Within r²SCAN, BaIn5Rh [P4/mmm, no. 123] is found to have a barium electric field gradient (V_zz) of 2.01 ×10²¹ V/m², an EFG asymmetry (Ba) of 0.00, an unsigned quadrupole coupling constant (QCC) of Ba of 11.5 MHz, a highest Ba NQR frequency of 5.75 MHz, a rhodium electric field gradient (V_zz) of -2.13 ×10²¹ V/m² and an EFG asymmetry (Rh) of 0.00. ordered RbMg0.5Zn1.5F6 [R-3m, no. 166] was studied in r²SCAN, where its rubidium electric field gradient (V_zz) equals 0.04 ×10²¹ V/m², its EFG asymmetry (Rb) equals 0.00, its unsigned quadrupole coupling constant (QCC) of Rb equals 0.136 MHz, its highest Rb NQR frequency equals 0.068 MHz, its magnesium electric field gradient (V_zz) equals 0.61 ×10²¹ V/m² and its EFG asymmetry (Mg) equals 0.00. TiTa14Nb [Cmmm] was studied in r²SCAN, where its titanium electric field gradient (V_zz) equals 0.42 ×10²¹ V/m², its EFG asymmetry (Ti) equals 0.02, its unsigned quadrupole coupling constant (QCC) of Ti equals 2.51 MHz, its highest Ti NQR frequency equals 0.538 MHz, its niobium electric field gradient (V_zz) equals 1.13 ×10²¹ V/m² and its EFG asymmetry (Nb) equals 0.81. Within r²SCAN, C2Ga2Ta3V [P3m1, no. 156] is found to have a vanadium electric field gradient (V_zz) of 0.50 ×10²¹ V/m², an EFG asymmetry (V) of 0.02, an unsigned quadrupole coupling constant (QCC) of V of 0.624 MHz and a highest V NQR frequency of 0.134 MHz. Within r²SCAN, AlCHf3N [P-3m1, no. 164] is found to have an aluminum electric field gradient (V_zz) of -4.75 ×10²¹ V/m², an EFG asymmetry (Al) of 0.00, an unsigned quadrupole coupling constant (QCC) of Al of 16.8 MHz, a highest Al NQR frequency of 5.05 MHz, a carbon electric field gradient (V_zz) of 0.66 ×10²¹ V/m² and an EFG asymmetry (C) of 0.00. BaF6Se [R-3m, no. 166] was studied in r²SCAN, where its barium electric field gradient (V_zz) equals 3.61 ×10²¹ V/m², its EFG asymmetry (Ba) equals 0.00, its unsigned quadrupole coupling constant (QCC) of Ba equals 20.6 MHz, its highest Ba NQR frequency equals 10.3 MHz, its selenium electric field gradient (V_zz) equals -0.077 ×10²¹ V/m² and its EFG asymmetry (Se) equals 0.00. Au4Ga2Zr3 [C2/m, no. 12] was studied in r²SCAN, where its gallium electric field gradient (V_zz) equals 9.49 ×10²¹ V/m², its EFG asymmetry (Ga) equals 0.16, its unsigned quadrupole coupling constant (QCC) of Ga equals 39.3 MHz and its highest Ga NQR frequency equals 19.7 MHz. Within r²SCAN, F9RbZn3 [P6/mmm, no. 191] is found to have a rubidium electric field gradient (V_zz) of 2.91 ×10²¹ V/m², an EFG asymmetry (Rb) of 0.00, an unsigned quadrupole coupling constant (QCC) of Rb of 9.39 MHz, a highest Rb NQR frequency of 4.70 MHz, a zinc electric field gradient (V_zz) of 1.55 ×10²¹ V/m² and an EFG asymmetry (Zn) of 0.20. As4Ba2Cd2U [C2/m, no. 12] was studied in r2SCAN+rVV10, where its barium electric field gradient (V_zz) equals -2.08 ×10²¹ V/m², its EFG asymmetry (Ba) equals 0.21, its unsigned quadrupole coupling constant (QCC) of Ba equals 11.9 MHz, its highest Ba NQR frequency equals 5.97 MHz, its cadmium electric field gradient (V_zz) equals 4.77 ×10²¹ V/m² and its EFG asymmetry (Cd) equals 0.21. Within r2SCAN+rVV10, Cs2MgHg2Te4 [C2/m] is found to have a cesium electric field gradient (V_zz) of -3.28 ×10²¹ V/m², an EFG asymmetry (Cs) of 0.87, an unsigned quadrupole coupling constant (QCC) of Cs of 0.272 MHz, a highest Cs NQR frequency of 0.054 MHz, a magnesium electric field gradient (V_zz) of 2.44 ×10²¹ V/m² and an EFG asymmetry (Mg) of 0.13. Within r2SCAN+rVV10, O3SnZr [R-3, no. 148] is found to have an oxygen electric field gradient (V_zz) of 4.98 ×10²¹ V/m², an EFG asymmetry (O) of 0.15, an unsigned quadrupole coupling constant (QCC) of O of 3.08 MHz and a highest O NQR frequency of 0.920 MHz. Within r2SCAN+rVV10, SbSc5Te4 [Immm, no. 71] is found to have an antimony electric field gradient (V_zz) of 2.57 ×10²¹ V/m², an EFG asymmetry (Sb) of 0.33, an unsigned quadrupole coupling constant (QCC) of Sb of 33.7 MHz and a highest Sb NQR frequency of 9.91 MHz. B4Ir5Sr2 [Fmmm, no. 69] was studied in r²SCAN, where its strontium electric field gradient (V_zz) equals -8.30 ×10²¹ V/m², its EFG asymmetry (Sr) equals 1, its unsigned quadrupole coupling constant (QCC) of Sr equals 61.2 MHz, its highest Sr NQR frequency equals 9.33 MHz, its boron electric field gradient (V_zz) equals 0.80 ×10²¹ V/m² and its EFG asymmetry (B) equals 0.70. C20H19Br [Pc] was studied in r2SCAN+rVV10, where its bromine electric field gradient (V_zz) equals 72.9 ×10²¹ V/m², its EFG asymmetry (Br) equals 0.09, its unsigned quadrupole coupling constant (QCC) of Br equals 544 MHz and its highest Br NQR frequency equals 272 MHz. AsI6KMg [P312, no. 149] was studied in r2SCAN+rVV10, where its iodine electric field gradient (V_zz) equals 41.6 ×10²¹ V/m², its EFG asymmetry (I) equals 0.66, its unsigned quadrupole coupling constant (QCC) of I equals 693 MHz and its highest I NQR frequency equals 194 MHz. ErMoNaO8W [I-4, no. 82] was studied in r²SCAN, where its molybdenum electric field gradient (V_zz) equals 12.1 ×10²¹ V/m², its EFG asymmetry (Mo) equals 0.00, its unsigned quadrupole coupling constant (QCC) of Mo equals 6.42 MHz and its highest Mo NQR frequency equals 1.93 MHz.